Simulation summary

Within r2SCAN+rVV10, rhombohedral Ca₆P₃N (space group R3̄) is found to have an avg. Bader charge (Ca) of 1.41 e, an avg. Bader charge (P) of -2.13 e and an avg. Bader charge (N) of -2.08 e.